Calculated properties

[r2SCAN] Sc6IrSe2 in P-62m, hexagonal: real dielectric function ε1(633 nm) = -5.5, imaginary permittivity ε″ at 633 nm = 16
[r2SCAN] Co2NiZnN in P4/mmm, tetragonal: real dielectric function ε1(633 nm) = 2.9, imaginary permittivity ε″ at 633 nm = 20
[r2SCAN] ScMgPd14 in P4/mmm, tetragonal: real dielectric function ε1(633 nm) = -9.7, imaginary permittivity ε″ at 633 nm = 20
[r2SCAN] Ca2Ni4ZnGe3 in P-4m2: real dielectric function ε1(633 nm) = -7.9, imaginary permittivity ε″ at 633 nm = 13
[r2SCAN] Rh2NiSn in I4/mmm, tetragonal: real dielectric function ε1(633 nm) = -1.9, imaginary permittivity ε″ at 633 nm = 28
[r2SCAN] SrPt4Si12 in Im-3, cubic: real dielectric function ε1(633 nm) = -3.2, imaginary permittivity ε″ at 633 nm = 10
[r2SCAN] LaMg6Si2 in P4/mmm, tetragonal: real dielectric function ε1(633 nm) = -9.4, imaginary permittivity ε″ at 633 nm = 29
[r2SCAN] NbPt2 in Immm, orthorhombic: real dielectric function ε1(633 nm) = 6.7, imaginary permittivity ε″ at 633 nm = 24
[r2SCAN] Ca6Ag5Au in Cmmm, orthorhombic: real dielectric function ε1(633 nm) = -8.4, imaginary permittivity ε″ at 633 nm = 9.5
[r2SCAN] Pd5Au6Bi in Immm, orthorhombic: real dielectric function ε1(633 nm) = -9.2, imaginary permittivity ε″ at 633 nm = 17
[r2SCAN] Pd8Sn in I4/mmm, tetragonal: real dielectric function ε1(633 nm) = -11, imaginary permittivity ε″ at 633 nm = 18
[r2SCAN] LaMgSn in P63/mmc, hexagonal: real dielectric function ε1(633 nm) = 3.9, imaginary permittivity ε″ at 633 nm = 21
[r2SCAN] Mg2HfZr2 in I4/mmm: real dielectric function ε1(633 nm) = -6.8, imaginary permittivity ε″ at 633 nm = 26
[r2SCAN] YNiCu2Zn in Imm2, orthorhombic: real dielectric function ε1(633 nm) = -8.7, imaginary permittivity ε″ at 633 nm = 16
[r2SCAN] Ca2Pt5Ga4 in Fmmm, orthorhombic: real dielectric function ε1(633 nm) = -7.3, imaginary permittivity ε″ at 633 nm = 13
[r2SCAN] CaAgIn3 in I4mm: real dielectric function ε1(633 nm) = -5.0, imaginary permittivity ε″ at 633 nm = 26
[r2SCAN] LaHfZn17 in R3m, rhombohedral: real dielectric function ε1(633 nm) = -0.19, imaginary permittivity ε″ at 633 nm = 33
[r2SCAN] HfPd3 in Pm-3m, cubic: real dielectric function ε1(633 nm) = 35, imaginary permittivity ε″ at 633 nm = 26
[r2SCAN] La6Cu5Au in Immm: real dielectric function ε1(633 nm) = -1.4, imaginary permittivity ε″ at 633 nm = 16
[r2SCAN] NbMoIrPt in Pmmm, orthorhombic: real dielectric function ε1(633 nm) = 3.8, imaginary permittivity ε″ at 633 nm = 35
[r2SCAN] ZrPd9Al2 in P4/mmm, tetragonal: real dielectric function ε1(633 nm) = 7.3, imaginary permittivity ε″ at 633 nm = 33
[r2SCAN] Pd8Ga2Sn in Immm, orthorhombic: real dielectric function ε1(633 nm) = -7.3, imaginary permittivity ε″ at 633 nm = 22
[r2SCAN] Zr4MoZn3 in P4/mmm, tetragonal: real dielectric function ε1(633 nm) = 5.9, imaginary permittivity ε″ at 633 nm = 21
[r2SCAN] La2Ni4GeP3 in P-4m2: real dielectric function ε1(633 nm) = 2.5, imaginary permittivity ε″ at 633 nm = 16
[r2SCAN] CaHf4Ir5 in P4/mmm, tetragonal: real dielectric function ε1(633 nm) = -2.2, imaginary permittivity ε″ at 633 nm = 11
[r2SCAN] Ta10Al6B in P-31m, trigonal: real dielectric function ε1(633 nm) = 2.0, imaginary permittivity ε″ at 633 nm = 27
[r2SCAN] CaIrGe in P21/c, monoclinic: real dielectric function ε1(633 nm) = 1.4, imaginary permittivity ε″ at 633 nm = 15
[r2SCAN] Rh2Pt3Cu in P4/mmm: real dielectric function ε1(633 nm) = -24, imaginary permittivity ε″ at 633 nm = 25
[r2SCAN] Y3Rh2PdSn3 in P-62m: real dielectric function ε1(633 nm) = 4.0, imaginary permittivity ε″ at 633 nm = 20
[r2SCAN] Sr2LaNi4Ga2 in C2/m, monoclinic: real dielectric function ε1(633 nm) = -2.9, imaginary permittivity ε″ at 633 nm = 14
[r2SCAN] LaMgIn5 in P4/mmm, tetragonal: real dielectric function ε1(633 nm) = -17, imaginary permittivity ε″ at 633 nm = 17
[r2SCAN] YAg4Si2 in Cmmm, orthorhombic: real dielectric function ε1(633 nm) = -4.5, imaginary permittivity ε″ at 633 nm = 10